Computed values

| Compound | Space group | Method | Conventional cell volume [Å³] | Number of atoms in the cell |
|---|---|---|---|---|
| LuCoC2 | Amm2 | N12 | 88.24 | 8 |